According to r²SCAN with spin–orbit coupling, MoO3 [Pm-3m] has a SOC-induced spin-splitting parameter α (conduction band) of 0.00 eV Å.